TlLaSiO4 (P212121, No. 19) by DFT-r2SCAN → K_0 102 GPa